At the r²SCAN level, the V-Ti-Re compound V9Ti2Re (No. 65) (remark: without LO-TO splitting) shows a maximum zone-center phonon frequency (no LO-TO splitting) of 278 cm-1.
At the r²SCAN+rVV10 level, Fd-3m HfW2(100) on Fm-3m Co(100) shows a work of interfacial separation of 4.54 J/m2, a shortest interfacial contact distance of 2.40 Å and a Φ(film) − Φ(substrate) of -0.30 eV.